First-principles data

1. ZnGa2SiAs4 [No. 121]: SCAN+rVV10 cell volume V 349.7 Å³, number of formula units Z 2, volume per atom 21.86 Å³
2. YGaAlN3 [No. 4]: SevenNet-0 (machine-learned potential) cell volume V 157.1 Å³, number of atoms in the cell 12